Compound; Symmetry; System; Functional; Remark; Result
Y4N2Te2Se; #12; -; r2SCAN+SOC; The undoped crystal's own electrons and holes change the coefficient by 10 μV/K or more up to 10¹⁸ per cm³ at 600 K and up to 10¹⁹ at 900 K, and the second set's often at heavier doping and lower temperature too. Those values hang on the gap, and on giving electrons and holes the same relaxation time. r2SCAN usually makes a gap too narrow. HSE06 gives these bands a gap of 1.05 eV; "intrinsic thermopower at 600 K 175 uV/K; intrinsic thermopower at 900 K 114 uV/K"
In5RbS8; #12; H interstitial defect, growth conditions most conducive to defect formation; r2SCAN with HSE06 band edges; further charges may be stable; defect formation energy at mid-gap 0.66 eV